DyMgIn (space group P-62m); DFT (r2SCAN); Mg-site V_zz 0.24 ×10²¹ V/m²; Mg-site field-gradient asymmetry parameter 0.48; magnitude of the Mg quadrupole coupling constant 1.15 MHz; Mg NQR frequency ν_NQR (highest line) 0.332 MHz
HoNi4P2 (space group P42/mnm); DFT (r2SCAN); Ni-site V_zz -1.56 ×10²¹ V/m²; Ni-site field-gradient asymmetry parameter 0.24; magnitude of the Ni quadrupole coupling constant 6.12 MHz; Ni NQR frequency ν_NQR (highest line) 3.09 MHz; P-site V_zz 2.37 ×10²¹ V/m²; P-site field-gradient asymmetry parameter 0.71
YFeB2 (space group Pnma); DFT (r2SCAN); Y-site V_zz -3.93 ×10²¹ V/m²; Y-site field-gradient asymmetry parameter 0.88; Fe-site V_zz 3.26 ×10²¹ V/m²; Fe-site field-gradient asymmetry parameter 0.74; B-site V_zz -0.40 ×10²¹ V/m²; B-site field-gradient asymmetry parameter 0.38
CoPd2Se4 (space group Imma); DFT (r2SCAN); Co-site V_zz -2.19 ×10²¹ V/m²; Co-site field-gradient asymmetry parameter 0.68; magnitude of the Co quadrupole coupling constant 22.2 MHz; Co NQR frequency ν_NQR (highest line) 4.53 MHz
La6As2TeS3 (space group C2/m); r²SCAN+rVV10; As-site V_zz -0.75 ×10²¹ V/m²; As-site field-gradient asymmetry parameter 0.77; magnitude of the As quadrupole coupling constant 5.63 MHz; As NQR frequency ν_NQR (highest line) 3.08 MHz; Te-site V_zz 1.74 ×10²¹ V/m²; Te-site field-gradient asymmetry parameter 0.81
Rb3Ca2PaSe6 (space group C2/m); r²SCAN+rVV10; Ca-site V_zz 0.69 ×10²¹ V/m²; Ca-site field-gradient asymmetry parameter 0.20; magnitude of the Ca quadrupole coupling constant 0.678 MHz; Ca NQR frequency ν_NQR (highest line) 0.145 MHz; Pa-site V_zz 6.29 ×10²¹ V/m²; Pa-site field-gradient asymmetry parameter 0.10
CaPd2Ag3 (space group P6/mmm); DFT (r2SCAN); Ca-site V_zz 3.48 ×10²¹ V/m²; Ca-site field-gradient asymmetry parameter 0.00; magnitude of the Ca quadrupole coupling constant 3.44 MHz; Ca NQR frequency ν_NQR (highest line) 0.737 MHz; Pd-site V_zz -3.88 ×10²¹ V/m²; Pd-site field-gradient asymmetry parameter 0.00
In3Te (space group Imm2); r²SCAN+rVV10; Te-site V_zz -8.40 ×10²¹ V/m²; Te-site field-gradient asymmetry parameter 0.33
FrK2Au3Sb2 (space group R-3m); r²SCAN+rVV10; Fr-site V_zz -8.90 ×10²¹ V/m²; Fr-site field-gradient asymmetry parameter 0.00; K-site V_zz 1.37 ×10²¹ V/m²; K-site field-gradient asymmetry parameter 0.00; magnitude of the K quadrupole coupling constant 2.00 MHz; K NQR frequency ν_NQR (highest line) 1.00 MHz
Ba3SnTa2O9 (space group P-3m1); DFT (r2SCAN); Sn-site V_zz -2.87 ×10²¹ V/m²; Sn-site field-gradient asymmetry parameter 0.00; Ta-site V_zz 8.22 ×10²¹ V/m²; Ta-site field-gradient asymmetry parameter 0.00; magnitude of the Ta quadrupole coupling constant 630 MHz; Ta NQR frequency ν_NQR (highest line) 135 MHz
C16H16BClFeO3 (space group P-1); r²SCAN+rVV10; Fe-site V_zz 9.29 ×10²¹ V/m²; Fe-site field-gradient asymmetry parameter 0.62; B-site V_zz 2.58 ×10²¹ V/m²; B-site field-gradient asymmetry parameter 0.95; magnitude of the B quadrupole coupling constant 2.53 MHz; B NQR frequency ν_NQR (highest line) 1.44 MHz
Hg3SnTe2F6 (space group C2/m); r²SCAN+rVV10; Sn-site V_zz 4.21 ×10²¹ V/m²; Sn-site field-gradient asymmetry parameter 0.04; Te-site V_zz -18.0 ×10²¹ V/m²; Te-site field-gradient asymmetry parameter 0.69